compound; space group; system; method; remark; result; expt.
CuSiSO2; #26; at a pressure of 1 GPa; PBEsol+DMFT; -; γ 3.520 mJ/(mol K²); -
SrMg5Sb4; P-3m1; -; r2SCAN+rVV10; -; "vibrational entropy at 50 K 49 J/(mol K); vibrational entropy at 100 K 138 J/(mol K); vibrational entropy at 200 K 276 J/(mol K); vibrational entropy at 298 K 368 J/(mol K); vibrational entropy at 600 K 538 J/(mol K); vibrational entropy at 1000 K 664 J/(mol K)"; -
ErNaO2; #15; -; r2SCAN; -; "vibrational entropy at 50 K 6.0 J/(mol K); vibrational entropy at 100 K 22.8 J/(mol K); vibrational entropy at 200 K 60.4 J/(mol K); vibrational entropy at 298 K 91.6 J/(mol K); vibrational entropy at 600 K 154.8 J/(mol K); vibrational entropy at 1000 K 204.4 J/(mol K)"; -
Zn3Co2Ti; #65; -; PBEsol+DMFT; -; γ 21.924 mJ/(mol K²); -
Fe2EuRaO5; #139; -; r2SCAN+U; -; "N(E_F) 0.61 per eV per atom; γ_bare 12.96 mJ/(mol K²); ρ 7.80 g/cm³"; -
Zn3Ir2Y2; #12; -; r2SCAN; -; "energy above the hull (EAH) 25 meV atom⁻¹; E_coh per atom 4.49 eV per atom; N(E_F) 0.46 per eV per atom; γ_bare 7.63 mJ/(mol K²); ρ 9.73 g/cm³; E_form (SOC) -0.638 eV per atom"; -
Ru6SiP3; P21/m; -; r2SCAN; -; "energy above the hull (EAH) 105 meV atom⁻¹; E_coh per atom 5.70 eV per atom; N(E_F) 0.63 per eV per atom; γ_bare 14.9 mJ/(mol K²); ρ 8.78 g/cm³"; -
Ta2WCo12; I4/m; -; PBEsol+DMFT; -; γ 114.51 mJ/(mol K²); -
CuPdLaGe2; #129; -; r2SCAN; -; "energy above the hull (EAH) 21 meV atom⁻¹; E_coh per atom 4.66 eV per atom; N(E_F) 0.36 per eV per atom; γ_bare 4.20 mJ/(mol K²); ρ 7.98 g/cm³"; -
In2PtGeS5; #63; -; PET-MAD, harmonic, on a structure that the potential relaxed and DFT didn't; -; "upper-to-lower edge frequency ratio of the lowest phonon band gap (machine-learning potential, 1 if no gap) 1; zero-point energy from a machine-learned potential 37.6 meV atom⁻¹; S_vib (298 K, MLIP) 273.6 J/(mol K)"; -
Pt5InSn; P4/mmm; -; r2SCAN; -; "energy above the hull (EAH) 42 meV atom⁻¹; E_coh per atom 5.28 eV per atom; N(E_F) 0.40 per eV per atom; γ_bare 6.51 mJ/(mol K²); ρ 16.36 g/cm³; E_form (SOC) -0.372 eV per atom"; -
CrTi2Te4; C2/m; -; r2SCAN; -; "energy above the hull (EAH) 0.0 meV atom⁻¹; E_coh per atom 3.88 eV per atom; N(E_F) 0.26 per eV per atom; γ_bare 4.20 mJ/(mol K²); ρ 6.16 g/cm³; E_form (SOC) -0.737 eV per atom"; -
Sc2Pt2O7; #227; -; r2SCAN, quasi-harmonic to first order, at constant pressure, with the electrons' part, if any; -; r2SCAN-calculated heat capacity Cp at room temperature 204 J/(mol K); -
cadmium(II) oxide (CdO); #160; -; r2SCAN; -; "heat capacity C_v at 50 K 14.0 J/(mol K); heat capacity C_v at 100 K 23.2 J/(mol K); heat capacity C_v at 200 K 36.4 J/(mol K); heat capacity C_v at 298 K 42.6 J/(mol K); heat capacity C_v at 600 K 47.8 J/(mol K); heat capacity C_v at 1000 K 49.2 J/(mol K)"; CdO (rock-salt, Fm-3m): heat capacity = 43.4 J/(mol K)
hexagonal indium zinc sulfide (ZnIn2S4); #164; -; r2SCAN+rVV10; -; "heat capacity C_v at 50 K 51.8 J/(mol K); heat capacity C_v at 100 K 98.7 J/(mol K); heat capacity C_v at 200 K 144.9 J/(mol K); heat capacity C_v at 298 K 159.6 J/(mol K); heat capacity C_v at 600 K 170.8 J/(mol K); heat capacity C_v at 1000 K 172.9 J/(mol K)"; -
Fe4MnTi; #216; -; r2SCAN; -; "energy above the hull (EAH) 0.0 meV atom⁻¹; E_coh per atom 4.55 eV per atom; N(E_F) 0.43 per eV per atom; γ_bare 6.06 mJ/(mol K²); ρ 7.01 g/cm³"; -
Ag2MgSiS4; #121; -; r2SCAN; -; "lowest zone-centre optic mode frequency (negative when imaginary) 49.42 1/cm; coefficient of linear expansion at room temperature averaged over the three principal axes 5.087 10⁻⁶/K; macroscopic Grüneisen parameter at room temperature 0.583; C_p at room temperature 176.72 J/(mol K); third-law entropy at 298.15 K 258.48 J/(mol K)"; -
Ni4CaGe2; #136; -; r2SCAN; -; "energy above the hull (EAH) 15 meV atom⁻¹; E_coh per atom 4.46 eV per atom; N(E_F) 0.61 per eV per atom; γ_bare 10.01 mJ/(mol K²); ρ 7.15 g/cm³"; -
Hf6NiSn2; P-62m; -; r2SCAN; -; "energy above the hull (EAH) 0.0 meV atom⁻¹; E_coh per atom 5.90 eV per atom; N(E_F) 0.63 per eV per atom; γ_bare 13.41 mJ/(mol K²); ρ 12.23 g/cm³; E_form (SOC) -0.416 eV per atom"; -
melt-quenched amorphous In16Ge19As5Se60 (at.%); -; -; r2SCAN+rVV10; a learned potential made the glass; "vibrational entropy S_vib at room temperature 4.94 k_B per atom; zero point energy E_ZP 25.9 meV atom⁻¹"; -
Mo2La2C3; #12; -; PBEsol+DMFT; -; γ 7.000 mJ/(mol K²); -
ZrNiSi2; P4/nmm; -; PET-OMAD-S (machine-learned potential); -; "lowest zone-centre optic mode frequency (negative when imaginary) 150.8 1/cm; coefficient of linear expansion at room temperature averaged over the three principal axes 10.80 10⁻⁶/K; macroscopic Grüneisen parameter at room temperature 1.784; C_p at room temperature 89.96 J/(mol K); third-law entropy at 298.15 K 98.08 J/(mol K)"; -
GaMgCr4; #129; -; PBEsol+DMFT; not the ground state; γ 32.838 mJ/(mol K²); -
AuAg2Pd3; #11; -; r2SCAN; -; "energy above the hull (EAH) 8 meV atom⁻¹; E_coh per atom 3.66 eV per atom; N(E_F) 0.52 per eV per atom; γ_bare 7.38 mJ/(mol K²); ρ 12.62 g/cm³; E_form (SOC) -0.089 eV per atom"; -
In2CuGe2N5; #36; -; PET-MAD, harmonic, on a structure that the potential relaxed and DFT didn't; -; "upper-to-lower edge frequency ratio of the lowest phonon band gap (machine-learning potential, 1 if no gap) 1.07; zero-point energy from a machine-learned potential 71.5 meV atom⁻¹; S_vib (298 K, MLIP) 202 J/(mol K)"; -
YZnF6; Fm-3m; -; r2SCAN; -; "energy above the hull (EAH) 154 meV atom⁻¹; E_coh per atom 4.42 eV per atom; N(E_F) 0.32 per eV per atom; γ_bare 6.08 mJ/(mol K²); ρ 3.28 g/cm³"; -
Ga6V6Hf; #71; -; r2SCAN; -; "energy above the hull (EAH) 91 meV atom⁻¹; E_coh per atom 4.23 eV per atom; N(E_F) 0.55 per eV per atom; γ_bare 16.9 mJ/(mol K²); ρ 7.44 g/cm³; E_form (SOC) -0.278 eV per atom"; -
In2AuTi; #123; -; PBEsol+DMFT; -; γ 6.408 mJ/(mol K²); -
V2HfS2Se3Te; #8; -; PBEsol+DMFT; -; γ 47.358 mJ/(mol K²); -
LaZrIr2Zn; I-4m2; -; r2SCAN; -; "energy above the hull (EAH) 56 meV atom⁻¹; E_coh per atom 5.82 eV per atom; N(E_F) 0.49 per eV per atom; γ_bare 5.80 mJ/(mol K²); ρ 11.01 g/cm³; E_form (SOC) -0.736 eV per atom"; -
AlTi4CO2; #194; -; r2SCAN; -; "energy above the hull (EAH) 59 meV atom⁻¹; E_coh per atom 6.21 eV per atom; N(E_F) 0.54 per eV per atom; γ_bare 10.24 mJ/(mol K²); ρ 4.75 g/cm³"; -
Bi5O2S5; C2/m; -; r2SCAN; -; "energy above the hull (EAH) 134 meV atom⁻¹; E_coh per atom 3.20 eV per atom; N(E_F) 0.22 per eV per atom; γ_bare 6.2 mJ/(mol K²); ρ 7.45 g/cm³; E_form (SOC) -0.424 eV per atom"; -